Simulation summary

(10-10)-oriented LuRe2 surface (No. 194), 13.8 Å thick by PET-OMat-S (machine-learned potential) → γ_surf 2.23 J/m^2
HfSnO4 (Cmmm), neutral Sn vacancy by DFT-r2SCAN → net magnetic moment of the vacancy supercell relative to the pristine supercell 2 μB
orthorhombic GeS2 (Fdd2), electrons by HSE06 + SOC → (PF/τ)_max (300 K) 9.9 ×10¹⁰ W/(m K² s), (PF/τ)_max (600 K) 23 ×10¹⁰ W/(m K² s), (PF/τ)_max (900 K) 35 ×10¹⁰ W/(m K² s)
RaCu2O2 (No. 141) by DFT-HSE06 → theoretical Eg (direct) 2.60 eV, theoretical energy gap including spin-orbit interaction 2.57 eV, theoretical Eg^dir (with SOC) 2.57 eV
wurtz-stannite Li2CdSnS4, Al_{Sn} center by r2SCAN with HSE06 band edges → (+/0) level relative to the valence band maximum 0.80 eV, (+/0) level's depth below the conduction band minimum 2.26 eV, (0/-) level relative to the valence band maximum 0.99 eV, (0/-) level's depth below the conduction band minimum 2.07 eV
Y2ScSi2 (No. 71) by DFT-r2SCAN → Si-site Vzz -3.06 ×10²¹ V/m², EFG asymmetry (Si) 0.87
Al2GeSe (I-42d), at 4 GPa by DFT-HSE06 → a 5.616 Å, length of lattice vector c 11.37 Å, crystallographic density Dx 3.807 g/cc, mean distance to the closest neighbouring atom 2.418 Å
WIrP (Pnma) by DFT-r2SCAN → imaginary part of the interband dielectric function at 3 eV 20, imaginary part of the interband dielectric function at 5 eV 13
Fr2TlNbO4 (No. 82) by DFT-r2SCAN → electron DOS effective mass 1.0 m_e, effective DOS Nc (T = 300 K) 2.7e+19 per cm³, energy separation between the two lowest conduction bands 2.09 eV, hole mass 6.1 m_e, valence-band density-of-states effective mass 15 m_e, effective DOS Nv (T = 300 K) 1.5e+21 per cm³
SrCu2Te2 (I4/mmm), -2.4% uniaxial strain along [100] by BLYP → mean atomic volume 26.2 A^3/atom
beta-molybdenum digermanide (No. 139), In_{Ge} center, on 1 of 18 sublattice sites by r2SCAN+D3(BJ) → D(E) averaged from about 0.4 eV below to about 0.4 eV above EF 0.251 states/eV per atom
R-3 ZnPtF6(01-12)/Pna2_1 CdP2(010) heterojunction by r2SCAN+rVV10 with HSE06 band edges → VBO (ZnPtF6 relative to CdP2) -3.07 eV, CBO (ZnPtF6 relative to CdP2) -0.92 eV